First-principles data

compound & symmetry & method & static dielectric constant κ \\
\hline
Ba2GeTe4 & Ama2 & r2SCAN and r2SCAN+rVV10 & 12.1 \\